Simulation summary

orthorhombic Zn5Cu2La (Immm) by DFT-r2SCAN -> conventional cell volume 269.1 Å³, number of atoms in the cell 16
MgHgSe2 (C2/c) by DFT-PBEsol -> conventional cell volume 390.1 Å³, number of formula units Z 4